Calculated properties

DFT (r2SCAN) predicts that HfZrTiNi2Pd2As4 in Pm has a modulus of rigidity (G) of 65.2 GPa, a Young's modulus E of 170 GPa, a Poisson's ratio (μ) of 0.30, a density of 8.67 g/cm3, an incompressibility K of 141 GPa and a universal anisotropy factor A_U of 0.12. rev-vdW-DF2 gives CdMgSSe in P-4m2 a reciprocal of the direction-averaged inverse hole effective mass of 0.414 mₑ. DFT (r2SCAN) predicts that Mg3SnZn2 in P4/mmm has a d_NN(Mg–Zn) of 2.80 angstrom and a d_NN(Mg–Sn) of 3.18 angstrom. DFT (r2SCAN) predicts that CuKO9P3 in P1 has a conduction-band effective mass of 13.00 mₑ. DFT (r2SCAN) gives the Mössbauer hyperfine parameters of 155Gd in GdHgPd in P-62m a Gd Mössbauer isomer shift with respect to a source in SmPd3 of 0.31 mm/s, an electric quadrupole interaction parameter eQV_zz for gadolinium of -0.99 mm/s, a V_zz at the Gd nucleus of -2.25 ×10²¹ V/m² and an EFG asymmetry parameter η at the Gd site of 0.33. DFT (r2SCAN) predicts that CuZn4 in Cm has an unscreened Drude ħω_p of 7.59 eV, a minimum unscreened plasma energy over polarizations of 6.64 eV, a lowest plasmon frequency of 12.52 eV, a Q_LSP (−ε′/ε″) at 633 nm of 0.87, an α_s (opaque sample) of 26 % and a daylight transmittance of a 10 nm film of 23 %. DFT (r2SCAN) predicts that neutral Va_W in orthorhombic P2W (W-rich) has an unrelaxed defect formation energy of 3.50 eV and a change in total magnetic moment of 0.0 μ_B. DFT (r2SCAN) gives Ba2SrZn3F12 in R-3m an in-plane (ab) electron effective mass of 0.51 mₑ and an electron effective mass along c of 0.53 mₑ. r2SCAN+rVV10 shifted to the HSE06 gap predicts that C4H10CaN8O6 in P-1 has a computed energy difference ΔE (absorption onset minus band gap) of 0.06 eV, a direct optical absorption onset E_onset at 10 μm⁻¹ of 3.20 eV, a direct optical absorption coefficient α at λ = 589 nm of 0.00 per μm and an ideal solar cell efficiency for a 0.5 μm thick absorber with direct absorption only of 5.3 %. DFT (r2SCAN) predicts that BaIn2Pt2 in I4/mmm has an average volume of barium atoms by Bader partitioning of 25.6 Å³, an average volume of platinum atoms by Bader partitioning of 27.7 Å³ and an average volume of indium atoms by Bader partitioning of 20.2 Å³. DFT (r2SCAN) predicts that AlCo8Zr3 in R3m has a saturation magnetic polarisation J_s of 0.65 T and a spin polarization at the Fermi level of -44 %. r2SCAN with HSE06 band edges predicts that CuS/InAs(100) (remark: this method failed its lab check) has a p-type barrier height of 0.67 eV. r2SCAN+rVV10 gives In2Pa2S5 in Cmce a V_zz at the In nucleus of -2.73 ×10²¹ V/m², an EFG asymmetry parameter η at the In site of 0.70, a magnitude of C_Q(In) of 51.0 MHz and an In NQR frequency ν_NQR (highest line) of 8.14 MHz. r2SCAN with HSE06 band edges gives Co_Sr in cubic perovskite O3SiSr (remark: further charges may be stable) a N_unpaired (q = 0) of 3 and a N_unpaired (q = -1) of 2. DFT (r2SCAN) predicts that ZnGaAsS in R3m has a per-atom electron population of the occupied Zn(3d) states of 10, an occupied Zn 3d band center relative to the valence band maximum of -7.09 eV, a per-atom electron population of the occupied Ga(4s) states of 1.0, an occupied Ga 4s band center relative to the valence band maximum of -7.24 eV, a per-atom electron population of the occupied Ga(4p) states of 1.8 and a per-atom electron population of the occupied As(4s) states of 1.5. DFT (r2SCAN) predicts that Hf4NO in P2_1/c has an orbital-resolved DOS at E_F for Hf 5d (eV⁻¹ per Hf atom) of 0.53, an orbital-resolved DOS at E_F for O 2p (eV⁻¹ per O atom) of 0.065 and an orbital-resolved DOS at E_F for N 2p (eV⁻¹ per N atom) of 0.092. DFT (r2SCAN) predicts that H6IrK4 in Im-3m has a heat of formation of -0.36 eV per atom. DFT (r2SCAN) predicts that Ag2SbBS4 in Pmn21 has a band gap E_g neglecting spin-orbit coupling (r2SCAN) of 1.35 eV. PBEsol + SOC predicts that In6PtSr in P4/mmm has a total e–ph coupling constant of 0.39, a percentage of the electron-phonon coupling constant λ from the three lowest branches of 29 %, a SC transition temperature (Tc) of 0.11 K, an anisotropic superconducting transition temperature of 0.11 K, a Tc (McMillan) of 0.14 K and a critical temperature T_c estimated with the Allen–Dynes equation of 0.14 K. r2SCAN+U predicts that Mn2ZrF8 in I-4 has a VB1–VB2 splitting in the spin channel of the VBM of 0.00 eV. DFT (r2SCAN) predicts that AgF3K in Pnma has a hole effective mass along the a axis of 0.92 mₑ and a hole effective mass along the c axis of 0.93 mₑ. G0W0 from r2SCAN (with r2SCAN's spin-orbit coupling added) gives MgSe4Zn3 in I-42m a computed lowest direct energy gap at the G0W0 level including spin–orbit interaction of 3.07 eV and a computed E_g,dir − E_g (G0W0+SOC) of 0.00 eV. DFT (r2SCAN) predicts that ScZn6Zr2 in P6/mmm has a (ρλ)_max (worst transport axis) of 18.2 ×10⁻¹⁶ Ω m². r2SCAN+rVV10 gives Zn0.56Ge0.24In0.2O1.34 glass (remark: a learned potential made the glass; this method failed its lab check; its conductivities tend to be low) a k_AF (T = 300 K) of 0.691 W/m·K and a thermal diffusivity α at 300 K of 0.273 mm²/s.